Task: estimate the r2SCAN result for the Y6MnSi2S14 (10-10) surface (space group P3) (top layer a half-occupied layer of Mn, then S, from the bulk band edges).
Answer: surface electron affinity 3.1 eV

Q: What does r²SCAN+U+rVV10 give for Ni2Ge(BO3)2 (space group R-3)?
A: The mean Bader basin volume (Ni) is 8.5 Å³, the mean Bader basin volume (Ge) is 14.8 Å³, the mean Bader basin volume (B) is 1.6 Å³ and the mean Bader basin volume (O) is 12.7 Å³.

Q: What does r²SCAN+rVV10 give for the F-43m gallium arsenide (110)/Pnma antimony trisulfide (100) interface?
A: The work of separation is 0.298 J/m², the shortest distance across is 2.54 Å and the interface dipole is 0.811 eV.

Task: estimate the r²SCAN+rVV10 with HSE06 band edges result for the I41/amd dimolybdenum nitride (001)/I4/mmm Ba2HfS4 (001) interface (remark: this method failed a lab check: a barrier's change between two metals on one substrate).
Answer: electron barrier -0.68 eV and hole barrier 2.30 eV